{"formula": "amorphous SiO2-BaO-P2O5-GeO2 (19.6 mol% BaO, 8.7 mol% P2O5 and 7.6 mol% GeO2, balance SiO2)", "xc": "r2SCAN+rVV10", "remark": "a learned potential made the glass", "density [g/cm³]": 3.010, "Young's modulus [GPa]": 44.233, "mean coordination of the cations": 4.638, "mean bond length [Å]": 1.964, "formation energy [eV/atom]": -2.850}
{"formula": "AgGa5Se4S4", "sg": "P-42m", "xc": "r²SCAN", "density [g/cm³]": 4.58, "cohesive energy [eV/atom]": 3.47}
{"formula": "PdSi4Se8", "sg": "P-4", "xc": "r2SCAN+rVV10", "density [g/cm³]": 4.54, "cohesive energy [eV/atom]": 3.87}
{"formula": "Ba4Bi2O", "sg": "I4mm", "xc": "r2SCAN+rVV10", "density [g/cm³]": 6.29, "energy above competing phases [meV/atom]": -60, "cohesive energy [eV/atom]": 4.14}
{"formula": "GaGe2Bi", "sg": "I-42d", "xc": "r2SCAN+rVV10", "density [g/cm³]": 6.49, "energy above competing phases [meV/atom]": 108, "cohesive energy [eV/atom]": 3.32, "states at Fermi level [per eV per atom]": 0.07}
{"formula": "Ca4Cl5F3", "sg": "Pm, monoclinic", "xc": "r²SCAN", "density [g/cm³]": 2.783, "mean distance to the nearest neighbour [Å]": 2.507, "lattice constant a [Å]": 6.890, "lattice constant b [Å]": 3.894, "β of the conventional cell [°]": 102.7, "mean distance from F to its 3 nearest neighbours [Å]": 2.385}
{"formula": "Rh2ZnO4", "sg": "Fd-3m, cubic", "xc": "r2SCAN+rVV10", "density [g/cm³]": 7.26, "energy above competing phases [meV/atom]": -28, "cohesive energy [eV/atom]": 4.71}
{"formula": "W35C37", "sg": "P3m1, trigonal", "xc": "r²SCAN", "density [g/cm³]": 15.26, "energy above competing phases [meV/atom]": 104, "cohesive energy [eV/atom]": 7.85, "states at Fermi level [per eV per atom]": 0.11}